Task: estimate the DFT-r2SCAN result for barium samarium iron sulfide (BaSm2FeS5) in I4/mcm.
Answer: maximum atomic-sphere spin moment excluding 4f moments 3.22 μ_B